First-principles data

AuLi (space group P213)
functional: HSE12
volume of the unit cell: 124.0 Å³
number of formula units Z: 4
volume per atom: 15.50 Å³

ordered Mg₀.₅Hg₀.₅S (space group R3̄m)
functional: r2SCAN+D3(BJ)
cell volume (hexagonal axes): 282.7 Å³
number of atoms in the cell: 12

As4 Be1 Ge2 Mg1 (space group I4̄)
functional: HSE06
unit cell volume (16 atoms): 354.6 Å³

Au5 Ga1 Mn1 (space group Cmcm)
functional: r2SCAN
unit cell volume (Z = 4): 495.9 Å³
volume per atom: 17.71 Å³

La2PdZn4Ga3 (space group P-4m2)
functional: r2SCAN
volume of the unit cell: 194.6 Å³
number of atoms in the cell: 10

ordered Sc₀.₅Al₀.₅N (space group P4̄m2)
functional: MS2
unit cell volume (4 atoms): 49.72 Å³
volume per atom: 12.43 Å³

Ag2InTaO5 (space group P4mm)
functional: CHGNet 0.3.0 (machine-learned potential)
unit-cell volume: 135.6 Å³
number of atoms in the cell: 9
volume per atom: 15.07 Å³

Te2 Tl1 Zr1 (space group R3m)
functional: r2SCAN+rVV10
cell volume V (hexagonal axes): 361.9 Å³
number of formula units Z: 3

Au3 Bi4 Sm3 (space group I4̄3d)
functional: HSE06
unit-cell volume (Z = 4): 1053 Å³

Mo13 Nb2 Ta1 (space group P4/mmm)
functional: PBEsol
unit cell volume: 250.8 Å³
number of formula units Z: 1

Nb1 Se6 V2 (space group P3̄1m)
functional: r2SCAN+rVV10
volume of the conventional unit cell (9 atoms): 192.2 Å³
volume per atom: 21.35 Å³

Cu3 Fe1 O8 Pd1 (space group C2)
functional: r2SCAN
unit cell volume: 269.9 Å³
number of atoms in the cell: 26

Ca1 Hg3 S1 Te3 (space group Amm2)
functional: SCAN
cell volume: 550.9 Å³
number of atoms in the cell: 16

Br1 Ge1 La1 O2 (space group I4mm)
functional: SevenNet-l3i5+D3(BJ) (machine-learned potential)
unit cell volume: 194.7 Å³
number of formula units Z: 2
volume per atom: 19.47 Å³

Al1 O6 Sr2 V1 (space group Fm3̄m)
functional: PBEsol
conventional cell volume: 435.1 Å³
number of atoms in the cell: 40

Al1 Ga5 N6 (space group Cm)
functional: PBEsol
volume of the conventional unit cell: 269.0 Å³
number of formula units Z: 2

Br2 Cl2 Cs2 I2 Ta1 (space group Fmmm)
functional: PBEsol
unit-cell volume: 1270 Å³
number of formula units Z: 4

Ba3SrSn2S8 (space group C2)
functional: rev-vdW-DF2
unit cell volume: 839.9 Å³
number of atoms in the cell: 28

Ge2 Hf1 Ta2 Ti1 (space group I4mm)
functional: r2SCAN
unit cell volume: 212.0 Å³
number of formula units Z: 2

Mo8 Ta2 W1 (space group C2/m)
functional: PBEsol
unit cell volume (22 atoms): 346.0 Å³
volume per atom: 15.73 Å³

La1 Sb2 Se6 Tl3 (space group C2/m)
functional: r2SCAN+rVV10
volume of the unit cell: 705.4 Å³
number of formula units Z: 2

O2 S1 Sm2 (space group P3̄m1)
functional: r2SCAN
unit cell volume (5 atoms): 89.05 Å³
volume per atom: 17.81 Å³

Cl4 Li3 Na1 (space group Pm3̄m)
functional: optB88-vdW
conventional cell volume: 145.5 Å³
number of formula units Z: 1
volume per atom: 18.19 Å³

Ba4 K1 Nb3 S12 (space group P1̄)
functional: r2SCAN+rVV10
unit-cell volume (Z = 2): 1144 Å³